Al2GaCo3 [No. 123]; r2SCAN; convex hull distance ΔE_hull 0.0 meV per atom; cohesive energy per atom 4.46 eV/atom; density of states at the Fermi level 0.20 per eV per atom; γ_bare 2.82 mJ/(mol K²); density 7.24 g/cm³
CuLiO2 [No. 166]; harmonic phonons (r²SCAN+U+rVV10, with PBEsol+U's Born charges); ratio of upper to lower edge of the lowest phonon band gap (r2SCAN+U, 1 if no gap) 1; zero-point vibrational energy (ZPVE) calculated with r2SCAN+U 68.3 meV per atom; S_vib (298 K, r2SCAN+U) 62.0 J/(mol K); harmonic lattice specific heat at T = 298 K at the r²SCAN+U level 76.4 J/(mol K); ρc_v (298 K, harmonic approximation, r2SCAN+U with dispersion correction) 3.75 MJ/(m³·K)
SrNi3Ge2 [P63/mmc]; r2SCAN; convex hull distance ΔE_hull 4 meV per atom; cohesive energy per atom 4.37 eV/atom; density of states at the Fermi level 0.43 per eV per atom; γ_bare 6.06 mJ/(mol K²); density 6.83 g/cm³
CoInSn [P4/mbm]; PBEsol+DMFT; electronic specific heat coefficient 4.668 mJ/(mol K²)
SnAu2BaGe [No. 129]; r2SCAN; convex hull distance ΔE_hull 7 meV per atom; cohesive energy per atom 3.78 eV/atom; density of states at the Fermi level 0.45 per eV per atom; γ_bare 5.25 mJ/(mol K²); density 9.76 g/cm³; E_form (SOC) -0.592 eV/atom
Ni2Mg5Sr [No. 71]; r2SCAN; convex hull distance ΔE_hull 81 meV per atom; cohesive energy per atom 2.50 eV/atom; density of states at the Fermi level 0.63 per eV per atom; γ_bare 11.92 mJ/(mol K²); density 3.13 g/cm³
Y8CAs4S3 [No. 166]; r2SCAN; convex hull distance ΔE_hull 61 meV per atom; cohesive energy per atom 5.65 eV/atom; density of states at the Fermi level 0.21 per eV per atom; γ_bare 7.7 mJ/(mol K²); density 5.20 g/cm³
Mg3Li2Si2 [No. 160], element: Li; r²SCAN, harmonic; high-to-low edge ratio of the lowest-lying vibrational band gap at the r2SCAN level (1 if no gap opens) 1.04; r2SCAN ZPE 45.6 meV per atom; harmonic vibrational entropy at 298 K from r2SCAN 169.4 J/(mol K); centroid of the Li-projected phonon DOS calculated with r2SCAN 294 1/cm; average force constant of the Li atoms from the r2SCAN meta-GGA 39 N/m; one-dimensional root-mean-square displacement of lithium at 0 K from r2SCAN 0.0986 Å
CdPd5 [No. 65]; r2SCAN; convex hull distance ΔE_hull 0.0 meV per atom; cohesive energy per atom 3.80 eV/atom; density of states at the Fermi level 1.04 per eV per atom; γ_bare 14.70 mJ/(mol K²); density 11.49 g/cm³
Zn2Ni3Ti [No. 123]; r2SCAN; convex hull distance ΔE_hull 62 meV per atom; cohesive energy per atom 3.90 eV/atom; density of states at the Fermi level 0.46 per eV per atom; γ_bare 6.54 mJ/(mol K²); density 8.11 g/cm³
RhNiFeNb [No. 47]; r2SCAN; convex hull distance ΔE_hull 42 meV per atom; cohesive energy per atom 5.56 eV/atom; density of states at the Fermi level 0.36 per eV per atom; γ_bare 3.40 mJ/(mol K²); density 9.71 g/cm³
In2CaAs [No. 38]; r²SCAN+rVV10; convex hull distance ΔE_hull 113 meV per atom; cohesive energy per atom 3.24 eV/atom; density of states at the Fermi level 0.35 per eV per atom; γ_bare 3.28 mJ/(mol K²); density 5.56 g/cm³
Zn4Te3Se [P-43m]; r²SCAN+rVV10; constant-volume heat capacity at 50 K 78.4 J/(mol K); constant-volume heat capacity at 100 K 144.0 J/(mol K); constant-volume heat capacity at 200 K 182.4 J/(mol K); constant-volume heat capacity at 298 K 191.2 J/(mol K); constant-volume heat capacity at 600 K 197.6 J/(mol K); constant-volume heat capacity at 1000 K 199.2 J/(mol K)
Sc3AgZn8 [P3m1]; r2SCAN; convex hull distance ΔE_hull 18 meV per atom; cohesive energy per atom 2.56 eV/atom; density of states at the Fermi level 0.56 per eV per atom; γ_bare 15.7 mJ/(mol K²); density 6.59 g/cm³
AuNi3 [Pm-3m]; PBEsol+DMFT; electronic specific heat coefficient 79.64 mJ/(mol K²)
In3ZnBa2 [No. 8]; r2SCAN; convex hull distance ΔE_hull 16 meV per atom; cohesive energy per atom 2.67 eV/atom; density of states at the Fermi level 0.43 per eV per atom; γ_bare 6.06 mJ/(mol K²); density 6.11 g/cm³
Cu3SF [No. 19]; PET-MAD, harmonic, at constant volume, on a structure that the potential relaxed and DFT didn't; harmonic heat capacity at 298 K by a learned potential 116.0 J/(mol K)
Al2CuPd [No. 225]; PET-OMAD-S (machine-learned potential); lowest ω_opt(Γ) (< 0 if imaginary) 108.3 1/cm; direction-averaged CLTE at 300 K 19.08 10⁻⁶/K; average Grüneisen parameter at 300 K 2.764; Cp (300 K) 96.68 J/(mol K); entropy at 298.15 K 132.56 J/(mol K)
Hg2Ge2AsP3 [C2]; r²SCAN, harmonic; high-to-low edge ratio of the lowest-lying vibrational band gap at the r2SCAN level (1 if no gap opens) 1.17; r2SCAN ZPE 36.0 meV per atom; harmonic vibrational entropy at 298 K from r2SCAN 277.6 J/(mol K)
Sn3BiSe6 [No. 11]; r²SCAN+rVV10; convex hull distance ΔE_hull 42 meV per atom; cohesive energy per atom 3.33 eV/atom; density of states at the Fermi level 0.23 per eV per atom; γ_bare 5.4 mJ/(mol K²); density 6.25 g/cm³; E_form (SOC) -0.379 eV/atom
RuCr3 [No. 123]; PBEsol+DMFT; electronic specific heat coefficient 22.484 mJ/(mol K²)
GdScSi [I4/mmm]; r2SCAN; convex hull distance ΔE_hull 0.0 meV per atom; cohesive energy per atom 4.97 eV/atom; density of states at the Fermi level 0.45 per eV per atom; γ_bare 3.18 mJ/(mol K²); density 5.49 g/cm³
Pt2NiFe [No. 47]; r2SCAN; convex hull distance ΔE_hull 38 meV per atom; cohesive energy per atom 5.44 eV/atom; density of states at the Fermi level 0.72 per eV per atom; γ_bare 6.80 mJ/(mol K²); density 15.48 g/cm³; E_form (SOC) -0.253 eV/atom; vs experiment: Pt2NiFe (ferronickelplatinum, P4/mmm): density 15.39 g/cm³
SnRu6Sc5 [No. 65]; r2SCAN; convex hull distance ΔE_hull 8 meV per atom; cohesive energy per atom 5.65 eV/atom; density of states at the Fermi level 0.73 per eV per atom; γ_bare 20.8 mJ/(mol K²); density 8.08 g/cm³; E_form (SOC) -0.547 eV/atom
amorphous Zr36Ir26Cu21Ta17; r2SCAN (remark: a learned potential made the glass); density of states at the Fermi level 0.72 per eV per atom; Sommerfeld constant from the bare density of states 2.0 ×10⁻⁴ k_B/K per atom
AlFe3Si2 [No. 123], (110) surface, d_slab = 3.9 Å; PBEsol+DMFT; electronic specific heat coefficient 96.66 mJ/(mol K²)
InAuSr [No. 62]; r2SCAN; convex hull distance ΔE_hull 0.0 meV per atom; cohesive energy per atom 3.28 eV/atom; density of states at the Fermi level 0.40 per eV per atom; γ_bare 2.79 mJ/(mol K²); density 8.41 g/cm³; E_form (SOC) -0.757 eV/atom
B2 YIn [Pm-3m]; r2SCAN; constant-volume heat capacity at 50 K 25.2 J/(mol K); constant-volume heat capacity at 100 K 40.4 J/(mol K); constant-volume heat capacity at 200 K 47.2 J/(mol K); constant-volume heat capacity at 298 K 48.6 J/(mol K); constant-volume heat capacity at 600 K 49.6 J/(mol K); constant-volume heat capacity at 1000 K 49.8 J/(mol K)
GaY4S3 [No. 139]; r2SCAN; convex hull distance ΔE_hull 0.0 meV per atom; cohesive energy per atom 5.45 eV/atom; density of states at the Fermi level 0.23 per eV per atom; γ_bare 4.40 mJ/(mol K²); density 4.84 g/cm³
Ga3Ti7 [No. 12]; r2SCAN; convex hull distance ΔE_hull 57 meV per atom; cohesive energy per atom 4.49 eV/atom; density of states at the Fermi level 0.78 per eV per atom; γ_bare 18.4 mJ/(mol K²); density 5.54 g/cm³
Ni5Ru [No. 38], biaxially strained by +3.6% in the (010) plane; PBEsol+DMFT; electronic specific heat coefficient 68.88 mJ/(mol K²)
AlTiY2C [No. 123]; PBEsol+DMFT; electronic specific heat coefficient 11.960 mJ/(mol K²)